First-principles data

(100) As₃Be₂Ge₂P surface [C2], half a plane of As termination above BeGe | r²SCAN | empty surface state depth below EC 0.48 eV | isotropic part of the surface stress tensor (positive for tension) 1.0 N/m
amorphous (In₂O₃)₀.₅₂₇(ZnO)₀.₃₂₁(WO₃)₀.₁₅₃ | r2SCAN+rVV10 (remark: a learned potential made the glass) | density ρ 6.691 g/cm^3 | elastic modulus 88.800 GPa | average number of nearest neighbors per cation 5.311 | average bond length 2.099 angstrom | energy of formation from the elements -1.805 eV per atom